GdCuO2 (space group R-3m) by r2SCAN -> density 6.56 g/cm³, energy above competing phases 22 meV/atom, cohesive energy 5.90 eV/atom
Ir3B2 (space group Fdd2), neutral N interstitial, 30-atom cell by r2SCAN -> largest shift of a host atom 1.150 Å